DFT results

* RbGa3O5 (rubidium gallium oxide) (Pbcm, #57): DFT-r2SCAN unit cell volume 436.7 Å³, number of formula units Z 4
* Ta-Mo compound TaMo7 (Cmmm, #65): DFT-r2SCAN unit cell volume 254.1 Å³, number of formula units Z 2
* Sn2TaF9 (tin tantalum fluoride) (P2_13, #198): r²SCAN+rVV10 unit cell volume 847.2 Å³, number of atoms in the cell 48
* Ru-Ir compound Ru5Ir3 (Cmmm, #65): DFT-r2SCAN unit cell volume (Z = 2) 220.3 Å³, volume per atom 13.77 Å³
* inverse perovskite TlCa3N: DFT-r2SCAN unit cell volume (5 atoms) 118.8 Å³
* stannite-type ZnCu2GeTe4: DFT-HSE06 unit cell volume 439.4 Å³, number of atoms in the cell 16
* In3B2As5 (Imm2, #44): r²SCANh unit cell volume (20 atoms) 429.7 Å³
* ZnYAsO (P4/nmm, #129): r²SCAN+rVV10 unit cell volume 135.8 Å³, number of formula units Z 2
* L12 Co3Ta (Pm-3m, #221): PET-OMat-S (machine-learned potential) unit cell volume 48.05 Å³, number of formula units Z 1, volume per atom 12.01 Å³
* Co2CuPtNi3 (P-1): DFT-PBEsol unit cell volume 158.0 Å³, number of formula units Z 2
* zeolite Li-A(BW) (LiAlSiO4·H2O): r²SCAN+rVV10 unit cell volume 415.6 Å³, number of atoms in the cell 40
* Si2CGe (P3m1, #156): DFT-PBEsol unit cell volume (Z = 1) 60.44 Å³
* RaNaAgSiS4 (C2): PET-MAD-S 1.6 (machine-learned potential) unit cell volume 398.4 Å³, number of atoms in the cell 16, volume per atom 24.90 Å³
* BaSr2S3 (barium strontium sulfide) (P-3m1, #164): DFT-PBEsol unit cell volume 169.9 Å³, number of atoms in the cell 6
* cesium oxide (Cs2O) (R-3m, #166): DFT-PBE unit cell volume (hexagonal axes, Z = 3) 356.9 Å³, volume per atom 39.66 Å³
* BaVP2 (barium vanadium phosphide) (P4/nmm, #129): PET-OMat-S (machine-learned potential) unit cell volume 192.7 Å³, number of atoms in the cell 8
* Mo-W-Ir-Ni compound MoW5Ir4Ni2 (Cm, #8): DFT-PBEsol unit cell volume 342.2 Å³, number of atoms in the cell 24, volume per atom 14.26 Å³
* AlAgS2O8 (C2/m, #12): DFT-HSE06 unit cell volume 308.7 Å³, number of formula units Z 2
* ZrNbCrC (zirconium niobium chromium carbide) (P-6m2, #187): BEEF-vdW unit cell volume (Z = 2) 117.7 Å³
* ordered In0.5Al0.5N (I-42d, #122): DFT-PBEsol unit cell volume 202.8 Å³, number of atoms in the cell 16
* Cu8Al7NbO16 (R-3m): B3LYP unit cell volume (hexagonal axes, Z = 3) 1027 Å³
* Ca3YS4 (Pmmm): DFT-r2SCAN unit cell volume (Z = 1) 178.9 Å³, volume per atom 22.36 Å³
* C11H16N2O3 (P-1, #2): r²SCAN+rVV10 unit cell volume (64 atoms) 515.2 Å³
* Sr-Ca-Pt compound SrCa3Pt (Pm-3m, #221): PET-OMAD-S (machine-learned potential) unit cell volume 179.5 Å³, number of formula units Z 1
* In3P2As (Cm, #8): DFT-PBE unit cell volume (Z = 4) 666.7 Å³, volume per atom 27.78 Å³
* Al2Si2S5O (Cm, #8): DFT-r2SCAN unit cell volume (20 atoms) 351.5 Å³
* CsLaS2 (R-3m): DFT-PBEsol unit cell volume (hexagonal axes, Z = 3) 378.3 Å³, volume per atom 31.52 Å³
* C10H10Cl4N2Pt (C2/m, #12): r²SCAN+D3(BJ) unit cell volume (54 atoms) 617.5 Å³
* A15 IrTi3 (Pm-3n, #223): HSE12s unit cell volume 123.4 Å³, number of atoms in the cell 8
* SnPbCd2SeTe3 (Pm): r²SCAN+rVV10 unit cell volume 268.8 Å³, number of formula units Z 1
* Sc3C2 (scandium carbide) (C2/m, #12): DFT-PBEsol unit cell volume (10 atoms) 160.7 Å³, volume per atom 16.07 Å³
* CoRhF6 (cobalt rhodium fluoride) (R-3, #148): DFT-PBEsol unit cell volume (hexagonal axes, Z = 3) 286.1 Å³